DFT results

When Rh2La2Ge [C2/c] is calculated with DFT-r2SCAN, the La 5d partial density of states at the Fermi level per eV per La atom is 0.70, the La 4f partial density of states at the Fermi level per eV per La atom is 0.084, the Rh 4d partial density of states at the Fermi level per eV per Rh atom is 0.46, the Ge 4s partial density of states at the Fermi level per eV per Ge atom is 0.037 and the Ge 4p partial density of states at the Fermi level per eV per Ge atom is 0.53. When n-type carriers in Al5Sb3Te3 [Pmm2] is calculated with r²SCAN with spin–orbit coupling, the max. power factor/τ (Seebeck magnitude ≥ 100 μV/K, T = 300 K) is 15 ×10¹⁰ W/(m K² s). When K2NaAg3C6N6 [P-31m] is calculated with DFT-r2SCAN, the E_hull is 208 meV/atom, the cohesive energy (E_coh) is 4.81 eV atom⁻¹ and the crystallographic density Dx is 2.71 g/cm3. We ran DFT-r2SCAN on Pd2AcF8 [Immm] and found that its interband ε2 at 3 eV is 0.94 and its interband ε2 at 5 eV is 2.4. When holes in ScYO3 [Ibca] is calculated with HSE06 with spin–orbit coupling, the thermoelectric power at 300 K and a carrier density of 1e+18 cm⁻³ is 706 μV/K, the thermoelectric power at 300 K and a carrier density of 1e+19 cm⁻³ is 508 μV/K, the thermoelectric power at 300 K and a carrier density of 1e+20 cm⁻³ is 312 μV/K and the thermoelectric power at 300 K and a carrier density of 1e+21 cm⁻³ is 128 μV/K. When RbLiO [Pnma] is calculated with DFT-r2SCAN, the electron Fröhlich parameter αe is 3.22, the polaronic binding energy of a conduction electron is 123 meV, the electron polaron mass is 0.84 mₑ and the average ħω_LO is 37 meV. When PaCeBa2P4 [P2/m] is calculated with DFT-HSE06, the calculated lowest direct bandgap is 0.63 eV. When Fe3ZrSc2Ge3 [Pnma] is calculated with DFT-r2SCAN (remark: the magnetic order is undecided), the maximum atomic magnetic moment μ_max is 2.74 μB, the saturation magnetization is 0.57 T, the absolute DOS spin polarization at EF is 34 % and the min(E_non-FM) − EFM is -1 meV per magnetic atom. When the (102) surface of Ca5Zn2In [I4/mcm] (ending in CaZn over Ca) is calculated with DFT-r2SCAN, the WF is 3.04 eV. We ran DFT-r2SCAN on MnWAs2 [Pmn21] and found that its worst-axis ρ0λ is 48.0 ×10⁻¹⁶ Ω m² and its degree of transport spin polarisation is -11 %. When MoNbTa2B4 [Amm2] is calculated with DFT (LDA), the N(E) within ~0.4 eV of EF is 0.326 states/eV per atom. We ran r²SCAN+rVV10 with HSE06 band edges on the Ta2O5(100)/ZrSe3(001) interface and found that its VBM of Ta2O5 relative to ZrSe3 is -2.61 eV and its CBM of Ta2O5 relative to ZrSe3 is 1.13 eV. When Au3MgCa2 [P-3m1] is calculated with DFT-r2SCAN, the average Bader charge of Ca is 1.40 e, the average Bader charge of Mg is 1.53 e and the average Bader charge of Au is -1.44 e. When InAuNd [P-62m] is calculated with DFT-r2SCAN, the Drude plasma energy is 3.2 eV, the RMS Fermi speed is 0.46 ×10⁶ m/s, the density of states at the Fermi level for both spins is 0.44 per eV per atom, the EPC constant λ is 0.33, the transport electron-phonon coupling constant is 0.39 and the phonon energy at 50% of the integrated transport EPC strength λtr is 8.7 meV. When Ga4Rh3Ru [P4/mmm] is calculated with rMS-RPBEl, the enthalpy of formation is -0.66 eV atom⁻¹. When K2BaNpF8 [I-4m2] is calculated with r²SCAN+U, the neptunium 5f occupation number per atom is 3.6, the VBM-referenced center of mass of the occupied Np 5f partial DOS is -0.61 eV, the fluorine 2p occupation number per atom is 5.6 and the VBM-referenced center of mass of the occupied F 2p partial DOS is -3.01 eV.